Calculated properties

Crystal	Space group	Case	Functional	Atomic volume [Å3/atom]
Fe3As2O8	P-1	-2% biaxial strain in the (001) plane	r²SCAN	12.2